DFT results

| crystal | space group | system | method | remark | substitution energy [eV] |
|---|---|---|---|---|---|
| ScPtGa | P31m, no. 157 | Cd_{Ga} defect, 1 of 9 replaced | SevenNet-0 (machine-learned potential) | - | 0.84 |
| MgPt2In | P4/mmm | Hg substituting for In, 1 in 8 | r²SCAN | - | 0.74 |
| A15 Ta3Au | Pm-3n | Nb substituting for Au, 1 in 8 | LDA | doubtful: it includes the strain energy of another functional's geometry | -0.30 |
| NaCa3RuO6 | R-3c, no. 167 | Mn_{Ru} defect, 1 of 4 replaced | PBEsol | not the ground state | -1.90 |
| TlGe3SbTe5 | Cm, no. 8 | Se_{Te} defect (site 3 of 5), 1 of 15 replaced | r2SCAN+SOC | doubtful: it includes the strain energy of another functional's geometry | -0.15 |
| Pt3In | C2/m, no. 12 | Ge_{In} defect, 1 of 8 replaced | HSE06 | - | 0.83 |
| NbCu2Zn3 | P4/mmm, no. 123 | Sn_{Zn} defect (14-fold site), 1 of 12 replaced | HSE06 | - | 0.34 |
| HfAu5Zn4 | P4/mmm, no. 123 | Hg_{Zn} defect (site 1 of 2), 1 of 16 replaced | BEEF-vdW | doubtful: it includes the strain energy of another functional's geometry | 0.91 |
| ScHfPd6 | P4/mmm, no. 123 | Cd_{Pd} defect (next to 4 Hf and 8 Pd), 1 of 24 replaced | MACE-MPA-0 (machine-learned potential) | - | 1.23 |
| Nb3Au2 | I4/mmm, no. 139 | Ga_{Au} defect, 1 of 10 replaced | vdW-DF-cx | doubtful: it includes the strain energy of another functional's geometry | -0.07 |
| In5GaP4Sb2 | Cm | Al substituting for In (site 2 of 5), 1 in 15 | HSE06 | doubtful: it includes the strain energy of another functional's geometry | -0.57 |
| Co2Hf3Ge4 | C2/m | Si substituting for Ge (3-fold site), 1 in 16 | r2SCAN+rVV10 | doubtful: it includes the strain energy of another functional's geometry | -1.12 |